Calculations on IrPdPt2 in P4/mmm with DFT-r2SCAN yield an Ir local moment of 0.33 Bohr magnetons, a Pd local moment of 0.17 Bohr magnetons and a Pt local moment of 0.16 Bohr magnetons. With PBEsol+DMFT, we obtain for Co3Au3Sn2 in Pm (-2% uniaxial strain along [010]) a largest screened d-shell local moment in the paramagnetic phase of 0.663 Bohr magnetons, a largest instantaneous d-electron local moment of 1.522 Bohr magnetons and a m*/m_band of 2.120. With DFT-r2SCAN, we obtain for TaW6Mo5 in Immm a second-order elastic constant C11 of 469 GPa, a second-order elastic constant C12 of 181 GPa, a second-order elastic constant C13 of 221 GPa, a second-order elastic constant C22 of 515 GPa, a second-order elastic constant C23 of 178 GPa and a second-order elastic constant C33 of 473 GPa. With DFT-r2SCAN, we obtain for Y5Mn2Bi in I4/mcm a closest Mn–Mn contact distance of 2.91 Å, an Y–Mn nearest-neighbor distance of 3.02 Å and an Y–Bi nearest-neighbor distance of 3.34 Å. Calculations on SrRh6SiAs3(11-20) surface in P-6m2 (terminated by As over 2 Rh) with DFT-r2SCAN yield a workfunction of 4.04 eV. Calculations on Zn3Hg2Te5 in R3m with DFT-HSE06 yield a formation energy of -0.47 eV atom⁻¹. Calculations on RbF (100) [Fm-3m] contacted by ScPt3 (100) [Pm-3m] with r²SCAN+rVV10 with HSE06 band edges (remark: this method failed a lab check: a barrier's change between two metals on one substrate) yield a barrier height ΦBn of 0.487 eV and a barrier height ΦBp of 7.25 eV. Calculations on the Ca self-interstitial in CaSe2O5 in Pbca with r²SCAN with HSE06 band edges (remark: further charges may be stable) yield a (2+/1+) thermodynamic transition level above the valence band edge of 2.14 eV, a (2+/1+) thermodynamic transition level below the conduction band edge of 2.76 eV, a (1+/0) thermodynamic transition level above the valence band edge of 2.58 eV and a (1+/0) thermodynamic transition level below the conduction band edge of 2.32 eV. Calculations on Na3In3SeS5 in P31m (pressure: 1 GPa) with DFT-r2SCAN yield a theoretical band gap of 2.37 eV. Calculations on Ba2Hf3O8(110) surface in C2/m (5.7 Å thick film) with TM (remark: doubtful: the result may have an error that comes from the set-up or the analysis) yield a theoretical band gap of 2.52 eV. Calculations on FeRh5Al6 in Immm with DFT-r2SCAN yield a shear modulus of elasticity of 126 GPa, a Young's modulus of elasticity of 313 GPa, a Poisson's ratio σ of 0.24, a crystal density of 7.85 g/cm3, an incompressibility K of 202 GPa and a universal anisotropy of 0.01. With r²SCAN+rVV10, we obtain for Ba4NS in C2/m a net magnetisation M of the isolated layer of 1.69 μB per formula unit, a monolayer thickness between outermost atomic centers of 3.30 Å, a center-to-center distance between adjacent layers in the bulk of 7.54 Å and a shortest interatomic distance between layers of 4.35 Å.